r²SCAN with HSE06 band edges run on CaAl2SiO6 in Cc, point defect Al_Ca, growth conditions giving the lowest defect formation energy finished: formation energy at the VBM for charge state +1 = -1.85 eV, formation energy at the VBM for charge state 0 = 3.13 eV, formation energy at the VBM for charge state -1 = 8.93 eV
r²SCAN+rVV10 with HSE06 band edges run on K2Te3 in Pnma, interstitial H, in the growth that favours it most finished: formation energy at the VBM for charge state +1 = 1.07 eV, formation energy at the VBM for charge state -1 = 2.43 eV
r²SCAN with HSE06 band edges run on ZnBe2Se3 in Cc, point defect Al_Zn, growth conditions giving the lowest defect formation energy finished: formation energy at the VBM for charge state +1 = -1.50 eV, formation energy at the VBM for charge state -1 = 4.94 eV
r²SCAN with HSE06 band edges run on NaLi3SiO4 in I4_1/a, point defect P_Si, growth conditions giving the lowest defect formation energy (remark: further charges may be stable) finished: formation energy at the VBM for charge state +1 = -3.73 eV, formation energy at the VBM for charge state -1 = 8.11 eV
r²SCAN+rVV10 with HSE06 band edges run on beta-germanium disulfide in P2_1/c, point defect Ge_S, Wyckoff site 4e at 0.33, 0.03, 0.8, growth conditions giving the lowest defect formation energy finished: formation energy at the VBM for charge state +2 = -0.46 eV, formation energy at the VBM for charge state +1 = 0.64 eV, formation energy at the VBM for charge state 0 = 1.42 eV, formation energy at the VBM for charge state -1 = 3.54 eV, formation energy at the VBM for charge state -2 = 6.02 eV
r²SCAN with HSE06 band edges run on scheelite zirconium germanate, point defect Vac_Zr, growth conditions giving the lowest defect formation energy (remark: further charges may be stable) finished: formation energy at the VBM for charge state -4 = 15.55 eV
r²SCAN with HSE06 band edges run on Ag2BeGeS4 in I-4, Fe on Ge's site, in the growth that favours it most (remark: further charges may be stable) finished: formation energy at the VBM for charge state 0 = 0.89 eV, formation energy at the VBM for charge state -1 = 1.77 eV, formation energy at the VBM for charge state -2 = 4.25 eV, formation energy at the VBM for charge state -3 = 7.30 eV
r²SCAN with HSE06 band edges run on ordered Mg0.75Hg0.25S in P-43m, point defect N_S, growth conditions giving the lowest defect formation energy finished: formation energy at the VBM for charge state +3 = 2.13 eV, formation energy at the VBM for charge state +2 = 2.84 eV, formation energy at the VBM for charge state +1 = 3.33 eV, formation energy at the VBM for charge state 0 = 4.39 eV, formation energy at the VBM for charge state -1 = 5.24 eV
r²SCAN with HSE06 band edges run on praseodymium indate perovskite, In on the Pr site, optimal growth conditions for forming the defect (remark: further charges may be stable) finished: formation energy at the VBM for charge state -1 = 4.63 eV, formation energy at the VBM for charge state -2 = 8.17 eV
r²SCAN+rVV10 with HSE06 band edges run on barium trisulfide in P-42_1m, point defect Vac_Ba, growth conditions giving the lowest defect formation energy (remark: further charges may be stable) finished: formation energy at the VBM for charge state 0 = 2.09 eV, formation energy at the VBM for charge state -2 = 3.18 eV
r²SCAN+rVV10 with HSE06 band edges run on tetraindium triselenide in Pnnm, point defect P_Se, at (0.35, 0.1, 0), Wyckoff 4g, synthesis conditions most conducive to this defect finished: formation energy at the VBM for charge state 0 = 0.96 eV, formation energy at the VBM for charge state -1 = 0.96 eV
r²SCAN+rVV10 with HSE06 band edges run on NaSmSe2 in R-3m, point defect Vac_Sm, growth conditions giving the lowest defect formation energy (remark: further charges may be stable) finished: formation energy at the VBM for charge state +3 = 1.21 eV, formation energy at the VBM for charge state +2 = 1.54 eV, formation energy at the VBM for charge state +1 = 1.84 eV, formation energy at the VBM for charge state 0 = 3.05 eV, formation energy at the VBM for charge state -1 = 3.69 eV, formation energy at the VBM for charge state -2 = 4.44 eV
r²SCAN+rVV10 with HSE06 band edges run on Ac3Si2S8I in C2/c, point defect Vac_S, Wyckoff site 8f, x = 0.22, y = 0.43, z = 0.41, optimal growth conditions for forming this defect (remark: further charges may be stable) finished: formation energy at the VBM for charge state +2 = -1.54 eV, formation energy at the VBM for charge state +1 = 0.17 eV, formation energy at the VBM for charge state 0 = 1.56 eV, formation energy at the VBM for charge state -1 = 5.21 eV, formation energy at the VBM for charge state -2 = 8.89 eV
r²SCAN+rVV10 with HSE06 band edges run on AgInTeS in Cc, F on S's site, in the growth that favours it most finished: formation energy at the VBM for charge state +1 = 0.58 eV, formation energy at the VBM for charge state -1 = 2.44 eV
r²SCAN with HSE06 band edges run on BABF in P-62c, point defect Vac_Al, growth conditions giving the lowest defect formation energy finished: formation energy at the VBM for charge state +3 = 4.34 eV, formation energy at the VBM for charge state +2 = 4.16 eV, formation energy at the VBM for charge state +1 = 5.10 eV, formation energy at the VBM for charge state 0 = 6.13 eV, formation energy at the VBM for charge state -1 = 8.28 eV, formation energy at the VBM for charge state -2 = 10.91 eV
r²SCAN with HSE06 band edges run on Cd5OS4 in I-4m2, point defect O_S, Wyckoff 4f, x = 0, y = 0.5, z = 0.66, most favourable chemical potentials for this defect finished: formation energy at the VBM for charge state 0 = 0.24 eV
r²SCAN+rVV10 with HSE06 band edges run on CsAgO in I4/mmm, point defect F_O, growth conditions giving the lowest defect formation energy finished: formation energy at the VBM for charge state +1 = 0.83 eV, formation energy at the VBM for charge state 0 = 2.65 eV, formation energy at the VBM for charge state -1 = 4.63 eV
r²SCAN+rVV10 with HSE06 band edges run on cadmium sulfide in P6_3mc, point defect Co_Cd, 2a site at x = 0, y = 0, z = 0, growth conditions giving the lowest defect formation energy (remark: further charges may be stable) finished: formation energy at the VBM for charge state +1 = -0.01 eV, formation energy at the VBM for charge state 0 = 0.19 eV, formation energy at the VBM for charge state -1 = 2.78 eV
r²SCAN+rVV10 with HSE06 band edges run on HgCd2Se3 in Cc, Cd on Hg's site, in the growth that favours it most finished: formation energy at the VBM for charge state 0 = -0.06 eV
r²SCAN with HSE06 band edges run on θ-alumina in C2/m, point defect Li_i, growth conditions giving the lowest defect formation energy (remark: further charges may be stable) finished: formation energy at the VBM for charge state +1 = -1.71 eV
r²SCAN+rVV10 with HSE06 band edges run on K3Na2SnP3 in Cmce, point defect Vac_K, at (0.17, 0.23, 0.82), Wyckoff 16g, synthesis conditions most conducive to this defect (remark: further charges may be stable) finished: formation energy at the VBM for charge state 0 = 1.29 eV, formation energy at the VBM for charge state -1 = 1.78 eV
r²SCAN with HSE06 band edges run on AgAl3As2Se2 in P-4m2, point defect Vac_Se, growth conditions giving the lowest defect formation energy finished: formation energy at the VBM for charge state +2 = 1.52 eV, formation energy at the VBM for charge state 0 = 1.80 eV, formation energy at the VBM for charge state -1 = 2.98 eV, formation energy at the VBM for charge state -2 = 4.81 eV
r²SCAN with HSE06 band edges run on HfOS in P213, O on S's site, in the growth that favours it most finished: formation energy at the VBM for charge state 0 = 1.52 eV
r²SCAN+rVV10 with HSE06 band edges run on PbC12N4H10Br2 in P-1, point defect Vac_C, Wyckoff position 2i (0.09, 0.31, 0.88), chemical potentials set by the decomposition products (remark: From another starting structure this defect rearranged the whole cell, so a lower form exists, its energies are upper limits, and its levels may be wrong; Its formation energy is below zero at every Fermi level, so either the crystal takes up this defect in bulk, or a competing phase that would limit it isn't listed) finished: formation energy at the VBM for charge state 0 = -0.16 eV